trinickel boride in Cmcm was studied in r²SCAN, where its field gradient Vzz (B) equals -0.23 ×10²¹ V/m², its field gradient's asymmetry (B) equals 0.27, its quadrupole coupling size (B) equals 0.227 MHz and its highest NQR line (B) equals 0.115 MHz. Ce1 La1 O6 Ti2 in Pmn2_1 was studied in r2SCAN+U, where its field gradient Vzz (La) equals -10.2 ×10²¹ V/m², its field gradient's asymmetry (La) equals 0.67, its quadrupole coupling size (La) equals 51.0 MHz, its highest NQR line (La) equals 10.4 MHz, its field gradient Vzz (Ti) equals 6.35 ×10²¹ V/m² and its field gradient's asymmetry (Ti) equals 0.71. Within r²SCAN, Hf2 In3 Ir2 Ti1 in Amm2 is found to have a field gradient Vzz (Ti) of 4.87 ×10²¹ V/m² and a field gradient's asymmetry (Ti) of 0.38. Br6 Ca1 Rb1 Tl1 in P-31c was studied in r2SCAN+rVV10, where its field gradient Vzz (Rb) equals -0.63 ×10²¹ V/m², its field gradient's asymmetry (Rb) equals 0.00, its quadrupole coupling size (Rb) equals 2.03 MHz, its highest NQR line (Rb) equals 1.02 MHz, its field gradient Vzz (Tl) equals -1.82 ×10²¹ V/m² and its field gradient's asymmetry (Tl) equals 0.00.